DFT results

| Crystal | Space group | Method | Average Bader volume of Ba [Å^3] | Average Bader volume of Sr [Å^3] | Average Bader volume of O [Å^3] |
|---|---|---|---|---|---|
| Ba$_{2}$SrO$_{3}$ | Immm, orthorhombic | r2SCAN | 24.4 | 17.8 | 17.6 |